- VSn₃ in P4₂/mnm: r2SCAN meta-GGA maximum on-site magnetic moment 1.21 Bohr magnetons, magnetization 0.00 T, magnitude of the spin polarisation P at the Fermi energy 0.00 %, ferromagnetic stabilization energy relative to the lowest competing magnetic order -22.5 meV per magnetic atom
- CaRu₂O₅ in Cmc2₁: r2SCAN meta-GGA maximum on-site magnetic moment 0.88 Bohr magnetons, magnetization 0.00 T, ferromagnetic stabilization energy relative to the lowest competing magnetic order -49 meV per magnetic atom